DFT results

orthorhombic ScPtNiCu in Pmmm, orthorhombic was studied in GGA-PBEsol, where its lowest optical phonon at the zone centre (negative if imaginary) equals 147.5 cm⁻¹, its electron-phonon coupling constant λ equals 0.117 and its electrons' mean free path at 300 K equals 28.90 nm.
Within BLYP+D3, rhombohedral CsKBr2 in R-3m, rhombohedral (P = 3 GPa) is found to have a lowest optical phonon at the zone centre (negative if imaginary) of 66.87 cm⁻¹.
monoclinic GeSi3C6 in Cm, monoclinic was studied in PET-OMAD-S (machine-learned potential), where its lowest optical phonon at the zone centre (negative if imaginary) equals 89.25 cm⁻¹.
Within optB88-vdW, orthorhombic TiWCoCu in Pmmm, orthorhombic is found to have a lowest optical phonon at the zone centre (negative if imaginary) of 123.6 cm⁻¹.
tetragonal Ag4O3 in I41/amd, tetragonal was studied in GGA-PBEsol, where its lowest optical phonon at the zone centre (negative if imaginary) equals 32.29 cm⁻¹.
tetragonal Ag3Te2 in P4mm, tetragonal was studied in SevenNet-0 (machine-learned potential), where its lowest optical phonon at the zone centre (negative if imaginary) equals 32.66 cm⁻¹.
cubic Ca3PBr3 in Pm-3m, cubic was studied in r2SCAN+D3(BJ), where its lowest optical phonon at the zone centre (negative if imaginary) equals 43.68 cm⁻¹, its mean electronic relative permittivity equals 4.505, its long-wavelength refractive index (mean over directions) equals 2.123 and its birefringence (extraordinary less ordinary index) equals 0.000.
Within MACE-MPA-0+D3(BJ) (machine-learned potential), orthorhombic H2HgNCl in Pmma, orthorhombic (under uniaxial strain of -0.5% in the [010] direction) is found to have a lowest optical phonon at the zone centre (negative if imaginary) of 39.93 cm⁻¹.